Calculated properties

We ran r2SCAN on NiAs-type CrTe and found that its mean imaginary dielectric constant ε₂ due to interband transitions at wavelengths of 800 to 2500 nm is 16.